{"compound": "Ba4MgU3O12", "space_group": "C2/m", "method": "r2SCAN+U", "valence-band separation E_v1 − E_v2 within the VBM spin channel [eV]": 0.00, "splitting between the highest spin-up and highest spin-down valence states [eV]": 2.56}
{"compound": "monoclinic Pu1 Sc2 Te6 Tl3", "space_group": "C2/m", "method": "r2SCAN+rVV10", "valence-band separation E_v1 − E_v2 within the VBM spin channel [eV]": 0.34}
{"compound": "cubic F6 Fr2 Hg1", "space_group": "Fm-3m", "method": "r²SCAN", "valence-band separation E_v1 − E_v2 within the VBM spin channel [eV]": 0.00}
{"compound": "monoclinic F2 Na1 O2 Ru1", "space_group": "P21/c", "method": "r²SCAN", "valence-band separation E_v1 − E_v2 within the VBM spin channel [eV]": 0.21}
{"compound": "monoclinic F6 Mo1 Pu1", "space_group": "C2/m", "method": "r2SCAN+U", "valence-band separation E_v1 − E_v2 within the VBM spin channel [eV]": 0.28}
{"compound": "orthorhombic Cl4 Cr1 Li1", "space_group": "Imma", "method": "r2SCAN+U", "valence-band separation E_v1 − E_v2 within the VBM spin channel [eV]": 0.22}
{"compound": "orthorhombic Mo1 O6 Ra2 Y1", "space_group": "Immm", "method": "r2SCAN+U", "valence-band separation E_v1 − E_v2 within the VBM spin channel [eV]": 1.82}
{"compound": "Tl3PuCl6", "space_group": "P21/c", "method": "r2SCAN+rVV10", "valence-band separation E_v1 − E_v2 within the VBM spin channel [eV]": 0.00, "splitting between the highest spin-up and highest spin-down valence states [eV]": 1.77}
{"compound": "SmMn2O5 mullite", "method": "r2SCAN+U", "valence-band separation E_v1 − E_v2 within the VBM spin channel [eV]": 0.00}
{"compound": "triclinic C16H17CuNO4S", "space_group": "P-1", "method": "r2SCAN+rVV10", "valence-band separation E_v1 − E_v2 within the VBM spin channel [eV]": 0.03}
{"compound": "monoclinic Cs3 O6 Sr2 U1", "space_group": "C2/m", "method": "r2SCAN+U", "valence-band separation E_v1 − E_v2 within the VBM spin channel [eV]": 1.42, "splitting between the highest spin-up and highest spin-down valence states [eV]": 1.36}
{"compound": "monoclinic K1 Ni1 Rh1 S3", "space_group": "P21/m", "method": "r²SCAN", "valence-band separation E_v1 − E_v2 within the VBM spin channel [eV]": 0.15}
{"compound": "rhombohedral K3 O6 Ru2", "space_group": "R3", "method": "r²SCAN", "valence-band separation E_v1 − E_v2 within the VBM spin channel [eV]": 0.00}
{"compound": "triclinic Br8 Ce1 Rb1 Sn2", "space_group": "P-1", "method": "r2SCAN+U", "valence-band separation E_v1 − E_v2 within the VBM spin channel [eV]": 0.42, "splitting between the highest spin-up and highest spin-down valence states [eV]": 0.41}
{"compound": "monoclinic Cl8 Mn1 Pb1 Sr2", "space_group": "P2/m", "method": "r2SCAN+U+rVV10", "valence-band separation E_v1 − E_v2 within the VBM spin channel [eV]": 0.00}
{"compound": "GdBiO3", "space_group": "R-3", "method": "r²SCAN", "valence-band separation E_v1 − E_v2 within the VBM spin channel [eV]": 0.09}
{"compound": "orthorhombic CaCm2H8", "space_group": "Immm", "method": "r²SCAN", "valence-band separation E_v1 − E_v2 within the VBM spin channel [eV]": 0.96}
{"compound": "monoclinic Ca1 Cr1 Nb1 O6 Sr1", "space_group": "Pc", "method": "r2SCAN+U", "valence-band separation E_v1 − E_v2 within the VBM spin channel [eV]": 0.00}
{"compound": "monoclinic F9 O3 V4", "space_group": "C2", "method": "r2SCAN+U", "valence-band separation E_v1 − E_v2 within the VBM spin channel [eV]": 0.17}
{"compound": "rhombohedral Li7 O6 U1", "space_group": "R3", "method": "r2SCAN+U", "valence-band separation E_v1 − E_v2 within the VBM spin channel [eV]": 1.41, "splitting between the highest spin-up and highest spin-down valence states [eV]": 1.37}
{"compound": "triclinic As2 O8 Pu1 Rb1", "space_group": "P-1", "method": "r²SCAN", "valence-band separation E_v1 − E_v2 within the VBM spin channel [eV]": 0.04}
{"compound": "monoclinic Fe4 Ge1 O8", "space_group": "C2/m", "method": "r2SCAN+U", "valence-band separation E_v1 − E_v2 within the VBM spin channel [eV]": 0.00}
{"compound": "tondiite Cu3Mg(OH)6Cl2", "method": "r²SCAN", "valence-band separation E_v1 − E_v2 within the VBM spin channel [eV]": 0.02}
{"compound": "orthorhombic H7 Mo1 Rb3", "space_group": "Fmm2", "method": "r²SCAN", "valence-band separation E_v1 − E_v2 within the VBM spin channel [eV]": 0.00}